* trigonal tellurium (space group No. 152): r2SCAN+D3(BJ) unit cell volume (3 atoms) 101.8 Å³
* Ba2Mg2Te3Se (space group No. 6): r2SCAN meta-GGA cell volume V 260.0 Å³, number of formula units Z 1
* Sc2HfIn (space group P4/mmm): r2SCAN meta-GGA unit cell volume (Z = 1) 91.12 Å³
* Pb3SnS4 (space group No. 123): MACE-MPA-0 (machine-learned potential) unit cell volume 213.6 Å³, number of formula units Z 1, volume per atom 26.70 Å³
* WMo2Te4Se2 (space group P3m1): r2SCAN+rVV10 volume of the unit cell 222.0 Å³, number of atoms in the cell 9
* SrZrF6 (strontium hexafluorozirconate) (space group No. 166): r2SCAN meta-GGA unit cell volume (hexagonal axes) 340.1 Å³, number of formula units Z 3
* TlKHgTe (space group F-43m): HSE06 hybrid DFT cell volume (16 atoms) 555.5 Å³
* Rb2MnTe2 (space group Ibam): r2SCAN meta-GGA cell volume 798.4 Å³, number of formula units Z 4, volume per atom 39.92 Å³
* 3R-MoSSe: PBE+D3(BJ) cell volume (hexagonal axes, 9 atoms) 165.4 Å³
* Zr4S7Se (space group No. 8): r2SCAN+D3(BJ) unit cell volume (24 atoms) 555.3 Å³, volume per atom 23.14 Å³
* In2B2NAs3 (space group No. 38): DFT (PBEsol) volume of the conventional unit cell (16 atoms) 280.2 Å³
* CuNi3As8O16 (space group No. 21): r2SCAN meta-GGA unit cell volume (56 atoms) 775.6 Å³
* TiNbGe2Si2 (space group F222): PET-OMAD-S (machine-learned potential) volume of the unit cell 357.9 Å³, number of formula units Z 4
* CoPdSi4 (space group No. 166): DFT (PBEsol) unit cell volume (hexagonal axes) 504.8 Å³, number of atoms in the cell 36
* SrRh2Cu3 (space group P6/mmm): DFT (PBEsol) unit-cell volume 285.8 Å³, number of formula units Z 3, volume per atom 15.88 Å³
* Hg2Mg2S3Se (space group No. 156): DFT (PBEsol) cell volume 198.8 Å³, number of atoms in the cell 8, volume per atom 24.85 Å³